DFT results

At the r²SCAN+U level, CdCuK2F6 (space group Cmmm, orthorhombic) shows a unit cell volume (Z = 2) of 298.2 Å³.
At the GGA-PBE level, NbTaLi2O6 (space group C2, monoclinic) shows a unit cell volume of 250.8 Å³, a number of formula units Z of 2 and a volume per atom of 12.54 Å³.
At the GGA-PBEsol level, In6AuPd5 (space group P2/m, monoclinic) shows a unit cell volume of 210.2 Å³ and a number of atoms in the cell of 12.
According to r²SCAN, Ga3MnTh (space group P42/mmc, tetragonal) has a unit cell volume of 191.1 Å³ and a number of atoms in the cell of 10.
According to HSE, Co8W3Nb (space group P-4m2, tetragonal) has a unit cell volume of 155.1 Å³, a number of formula units Z of 1 and a volume per atom of 12.93 Å³.
At the r²SCAN level, RhNi2Co3 (space group P-62m, hexagonal) shows a unit cell volume (Z = 1) of 67.56 Å³ and a volume per atom of 11.26 Å³.
According to HSEsol, SrAl2O4 (space group P21) has a unit cell volume (Z = 4) of 375.2 Å³ and a volume per atom of 13.40 Å³.
At the r²SCAN level, Sc4Pt5Cu (space group P4/mmm) shows a unit cell volume (10 atoms) of 167.5 Å³.
According to HSE, lutetium orthovanadate (space group C2/m, monoclinic) has a unit cell volume of 701.3 Å³, a number of atoms in the cell of 48 and a volume per atom of 14.61 Å³.
According to MACE-MPA-0+D3(BJ) (machine-learned potential), WAlInO6 (space group P-31c, trigonal) has a unit cell volume of 202.2 Å³, a number of formula units Z of 2 and a volume per atom of 11.23 Å³.
At the r²SCAN+D4 level, SbBO3 (space group Cc, monoclinic) shows a unit cell volume of 268.2 Å³ and a number of atoms in the cell of 20.
According to r²SCAN, BeSmHS2 (space group P63mc, hexagonal) has a unit cell volume (10 atoms) of 161.9 Å³.
At the GGA-PBEsol level, CuLuNI (space group P3m1, trigonal) shows a unit cell volume (Z = 1) of 77.35 Å³.
At the PET-OMat-S (machine-learned potential) level, AlGaIn3PAs4 (space group Cm, monoclinic) shows a unit cell volume of 528.6 Å³, a number of atoms in the cell of 20 and a volume per atom of 26.43 Å³.
At the r²SCAN level, LaSi2NbO8 (space group I-4, tetragonal) shows a unit cell volume of 256.5 Å³ and a number of atoms in the cell of 24.
According to r²SCAN+rVV10, GaSe2 (space group P1, triclinic) has a unit cell volume (Z = 2) of 152.2 Å³.
According to r²SCAN+rVV10, SbTe2 (space group P-3m1, trigonal) has a unit cell volume (Z = 1) of 95.40 Å³ and a volume per atom of 31.80 Å³.
According to MACE-MPA-0 (machine-learned potential), InCdSbS (space group Cm, monoclinic) has a unit cell volume (Z = 2) of 249.9 Å³.
According to HSE, Zn2CdSTe2 (space group C222, orthorhombic) has a unit cell volume of 298.4 Å³, a number of atoms in the cell of 12 and a volume per atom of 24.87 Å³.
According to r²SCAN+rVV10, Ba5Sb2OS (space group P4/mmm, tetragonal) has a unit cell volume (9 atoms) of 324.7 Å³.
According to r²SCAN, Pt3Fe5 (space group Cmmm, orthorhombic) has a unit cell volume of 217.1 Å³, a number of atoms in the cell of 16 and a volume per atom of 13.57 Å³.
According to r²SCAN+U, MoZrPaO6 (space group P-31c, trigonal) has a unit cell volume of 237.8 Å³, a number of formula units Z of 2 and a volume per atom of 13.21 Å³.
At the r²SCAN+D3(BJ) level, Se2S (space group C2, monoclinic) shows a unit cell volume of 157.5 Å³, a number of formula units Z of 2 and a volume per atom of 26.25 Å³.
At the HSE level, PbRuLaSi (space group P21/m, monoclinic) shows a unit cell volume (8 atoms) of 177.1 Å³.